Computed values

r2SCAN+U predicts that Ni₂PdO₄ in Cmmm has a specific heat at constant volume at 298 K of 0.462 J/g·K. r²SCAN predicts that Sr₆YSc(BO₃)₆ in R-3 has a specific heat at constant volume at 298 K of 0.536 J/g·K. r2SCAN+rVV10 gives K₃BS₃ in P2₁/c a specific heat at constant volume at 298 K of 0.678 J/g·K. r²SCAN predicts that RbSm(CO3)2 in C2/c has a specific heat at constant volume at 298 K of 0.458 J/g·K. r²SCAN predicts that luzonite-type In₀.₂₅Ga₀.₇₅P in P-43m has a specific heat at constant volume at 298 K of 0.392 J/g·K.